First-principles data

compound  space group  functional  result
Fe3GaN4  P-43m, #215  DFT-r2SCAN  unit cell volume (Z = 1) 79.67 Å³; volume per atom 9.959 Å³
GaSrP  P3m1, #156  DFT-r2SCAN  unit cell volume (3 atoms) 73.30 Å³
Ti2Zr3N5  I4/mmm, #139  DFT-PBE  unit cell volume 226.8 Å³; number of formula units Z 2; volume per atom 11.34 Å³
LaTaO4  P-4m2  DFT-PBEsol  unit cell volume (6 atoms) 73.94 Å³; volume per atom 12.32 Å³
Y2UZrN5H  P1  DFT-r2SCAN  unit cell volume (Z = 1) 139.1 Å³; volume per atom 13.91 Å³
InMn  P4/mmm, #123  DFT-PBEsol  unit cell volume 32.58 Å³; number of atoms in the cell 2; volume per atom 16.29 Å³
La2Al  P4/mmm, #123  r2SCAN+D3(BJ)  unit cell volume 180.3 Å³; number of formula units Z 2
Mo2GdCsO8  P2/c, #13  DFT-r2SCAN  unit cell volume 395.8 Å³; number of formula units Z 2; volume per atom 16.49 Å³